Simulation summary

TiSiC2 (#115); PET-MAD-S 1.6 (machine-learned potential); lowest optical phonon frequency at Γ (imaginary shown as negative) 294.2 cm-1; mean κ_lat (T = 300 K) 132.9 W m-1 K-1; lattice thermal conductivity perpendicular to the c axis at 300 K 148.6 W m-1 K-1; lattice thermal conductivity κ_L along c at 300 K 101.5 W m-1 K-1; mean phonon thermal conductivity κ_ph at 300 K, excluding phonon-isotope scattering 151.7 W m-1 K-1
Sc2InN3 (P-3m1); DFT (PBEsol); static k value 45.7